Formula, Symmetry, System, Method, Result, observed
GaYN2, No. 115, under biaxial strain of -0.75% in the (110) plane, DFT (PBE), effective mass of electrons 0.22 m₀, -
gallium-I, -, -0.5% axial strain in the [100] direction, r2SCAN meta-GGA, "N(E) within ~0.2 eV of EF 0.146 states/eV per atom; direction-averaged Drude plasma frequency 5.394 eV; product of resistivity and electron mean free path, averaged over directions 21.07 10⁻¹⁶ Ω m²; strain-induced change in total energy 0.052 meV per atom; longitudinal stress in uniaxial tension (+) or compression (−) -0.430 GPa", -
V2Tl8O9, No. 166, -, r2SCAN meta-GGA, ΔHf -1.41 eV per atom, -
platinum diselenide (PtSe2), -, "2D form, double layer, interlayer rotation 180°, Se over a subsurface Se site", PBE+D3(BJ), adhesion energy between the two layers 0.516 J/m², -
rock salt sodium fluoride, -, -, DFT (PBE), computed smallest valence-to-conduction band gap at the same k-point 6.229 eV, band gap = 11.6 eV (NaCl structure)
CsTlPo2, I4/mcm, -, "r2SCAN+rVV10, from the elastic constants", vL (polycrystal) 1.93 km s⁻¹; polycrystalline shear wave velocity vs 1.05 km s⁻¹; Debye temperature (TD) derived from the elastic tensor 100 K, -
Cu2CsI2Br, No. 63, -, r2SCAN meta-GGA, mean atomic volume 34.0 A^3/atom, -
Hf2TiC3, P-3m1, -, PET-OMAD-S (machine-learned potential), Hill shear modulus 167.8 GPa; E_Hill 404.9 GPa; elastic stiffness c11 449.4 GPa; elastic stiffness c12 118.6 GPa; elastic stiffness c13 126.8 GPa; elastic stiffness c33 424.9 GPa, -
Li2W2P3Cl, P63/mmc, -, r2SCAN meta-GGA, net spin moment 0.00 μB per atom, -
AlB2-type TiB2, P6/mmm, -, r2SCAN meta-GGA, "N(E) within ~0.2 eV of EF 0.129 states/eV per atom; direction-averaged Drude plasma frequency 3.757 eV; intraband plasma energy for polarisation parallel to the basal plane 3.842 eV; intraband plasma frequency ωp (E ∥ c) 3.580 eV; product of resistivity and electron mean free path, averaged over directions 22.28 10⁻¹⁶ Ω m²; ρ0λ within the basal plane 20.58 10⁻¹⁶ Ω m²", -
K2CN2, I4/mmm, -, r2SCAN+rVV10, theoretical density 2.20 g/cc; ΔE vs. competing phases 15 meV per atom; cohesive energy per atom 4.45 eV per atom, -
Sr6Na20P3, No. 147, -, r2SCAN meta-GGA, theoretical density 1.56 g/cc; ΔE vs. competing phases 15 meV per atom; cohesive energy per atom 1.78 eV per atom; D(EF) 0.45 per eV per atom, -